Simulation summary

- olivine lithium nickel phosphate: PBEsol (remark: the highest polar mode's) TO phonon at Γ 1085 cm⁻¹
- zinc-blende GaAs in F-43m: r2SCAN+D4 TO phonon at Γ 269 cm⁻¹; vs observed: zone-centre TO phonon = 268.6 cm⁻¹ (zincblende, Raman)